{"compound": "monoclinic calcium phosphide CaP₄(010) surface", "space_group": "P2₁/c, No. 14", "system": "10.3 Å film", "method": "DFT-HSE06", "CBM depth below vacuum [eV]": 3.42}
{"compound": "monoclinic Al₂GeS₄", "space_group": "C2/m, No. 12", "method": "DFT-r2SCAN", "average electron effective mass [m_e]": 0.25}
{"compound": "triclinic C₁₁H₁₆N₂O₆Zn", "space_group": "P1, No. 1", "system": "p-type conduction", "method": "r²SCAN + spin-orbit coupling", "remark": "The holes are so heavy that they may hop rather than move in bands, which the calculation assumes", "Seebeck coefficient at 900 K and a carrier concentration of 1e+18 cm⁻³ [uV/K]": 782, "Seebeck coefficient at 900 K and a carrier concentration of 1e+19 cm⁻³ [uV/K]": 583, "Seebeck coefficient at 900 K and a carrier concentration of 1e+20 cm⁻³ [uV/K]": 385, "Seebeck coefficient at 900 K and a carrier concentration of 1e+21 cm⁻³ [uV/K]": 185}
{"compound": "triclinic Cs₂PSe₅", "space_group": "P1̄, No. 2", "system": "conduction electrons", "method": "HSE06 + spin-orbit coupling", "maximum S²σ/τ at 300 K [×10¹⁰ W/(m K² s)]": 7.2, "maximum S²σ/τ at 600 K [×10¹⁰ W/(m K² s)]": 11, "maximum S²σ/τ at 900 K [×10¹⁰ W/(m K² s)]": 12}
{"compound": "orthorhombic barium dysprosium sulfide BaDy₂S₄", "space_group": "Pnma, No. 62", "system": "at 300 K", "method": "r²SCAN+rVV10", "cubic force at classical thermal amplitudes (% of harmonic)": 18, "percent of heat-carrying phonon scattering due to four-phonon processes": 4, "percentage of lattice thermal conductivity from wave-like tunnelling": 5}
{"compound": "tetragonal yttrium rhodium platinum germanide Y₂Rh₃PtGe₄", "space_group": "P4̄m2, No. 115", "method": "DFT-r2SCAN", "computed bandgap energy [eV]": 0.00}
{"compound": "monoclinic lithium nickel bromide Li₂NiBr₅", "space_group": "Cm, No. 8", "system": "-1.6% biaxial strain in the (010) plane", "method": "DFT-PBEsol", "net magnetization [Bohr magnetons per atom]": 0.00}
{"compound": "thio-LISICON Li₄GeS₄", "method": "DFT-r2SCAN", "average LO phonon energy [meV]": 33}
{"compound": "tetragonal Zr-Pd-Pt compound Zr₆PdPt", "space_group": "I4/mmm, No. 139", "method": "DFT-r2SCAN", "plasma energy ħω_p [eV]": 3.49, "square root of the mean-square Fermi velocity [×10⁵ m/s]": 3.69, "ρ0λ product [×10⁻¹⁶ Ω m²]": 16.3, "smallest principal plasma frequency [eV]": 3.05, "Drude plasma energy (maximum over directions) [eV]": 3.70, "resistivity × MFP along the best axis [×10⁻¹⁶ Ω m²]": 14.6}
{"compound": "Y3ScO6", "space_group": "R-3", "system": "+2% uniaxial strain along [11-20]", "method": "r²SCAN+D3(BJ)", "lowest ω_opt(Γ) (< 0 if imaginary) [cm-1]": 104.3, "average ε∞": 3.864, "mean long-wavelength refractive index": 1.966}
{"compound": "monoclinic Sc-Ni-Sn compound Sc₃Ni₂Sn₄", "space_group": "C2/m, No. 12", "system": "Mössbauer signal from 119Sn nuclei", "method": "DFT-r2SCAN", "⟨δ⟩ relative to CaSnO₃ or SnO₂ [mm/s]": 1.83}
{"compound": "MoTe₂ monolayer/a-Hf₀.₆Mg₀.₄O₁.₆ interface", "method": "DFT-r2SCAN", "remark": "a learned potential made the glass; this method failed its lab check", "ρ (insulator) [g/cm³]": 7.271, "optical dielectric constant of the insulator": 3.674}